First-principles data

We ran PBEsol on monoclinic Be1 S1 Se5 Zn5 (Pm) and found that its unit cell volume is 250.5 Å³, its number of atoms in the cell is 12 and its volume per atom is 20.87 Å³. We ran r2SCANh on triclinic As4 Be8 Ge7 P12 Si1 (P1) and found that its unit cell volume is 570.2 Å³ and its number of formula units Z is 1. When monoclinic Pt2 S4 Ta1 Te2 (C2/m) is calculated with PBEsol, the unit cell volume is 397.3 Å³, the number of atoms in the cell is 18 and the volume per atom is 22.07 Å³. We ran HSE06+D3(BJ) on trigonal Hf1 S3 Te1 Zr1 (P3m1) and found that its unit cell volume (6 atoms) is 137.6 Å³. We ran PET-MAD-S 1.6 (machine-learned potential) on orthorhombic Ag1 Ga1 Se4 Zn2 (Fmm2) and found that its unit cell volume is 760.2 Å³, its number of formula units Z is 4 and its volume per atom is 23.76 Å³. We ran r2SCAN+rVV10 on MgTeBr (P2/m) and found that its unit cell volume (6 atoms) is 167.2 Å³. We ran MS1 on tetragonal La1 Pt1 Si1 (I41md) and found that its unit cell volume is 263.4 Å³ and its number of formula units Z is 4. When KBiF6 (P42/mcm) is calculated with LDA (remark: doubtful: it relaxed to a cell whose proportions differ from the given one's by over 8%), the unit cell volume (16 atoms) is 254.2 Å³. We ran PBEsol on YGaAl3N5 (Imm2) and found that its unit cell volume (20 atoms) is 238.6 Å³. When antifluorite Li2O is calculated with PBEsol, the unit cell volume is 96.43 Å³ and the number of atoms in the cell is 12. When L12 Ni3Ge is calculated with PBEsol, the unit cell volume is 43.83 Å³ and the number of atoms in the cell is 4. When ZrS2O6 (P-3m1) is calculated with LDA, the unit cell volume (9 atoms) is 127.9 Å³ and the volume per atom is 14.21 Å³.